First-principles data

Task: estimate the DFT-r2SCAN result for Sr2Sc2B4O11 in P-1, No. 2.
Answer: density 3.65 g/cm³, energy above competing phases 0 meV/atom and cohesive energy 6.73 eV/atom